First-principles data

We ran DD-r²SCANH with spin-orbit coupling on La1 Rh1 S3 (space group #62) and found that its difference between the lowest direct and fundamental band gaps (E_dir − Eg) in DD-r2SCANH is 0.00 eV.